When tetragonal perovskite potassium metaniobate is calculated with DFT-r2SCAN, the largest electrons' part of the Pockels coefficient is 3.18 pm/V.
We ran DFT-r2SCAN on La3Zn3Ge2SbO14 (P321) and found that its largest electrons' part of the Pockels coefficient is 0.78 pm/V.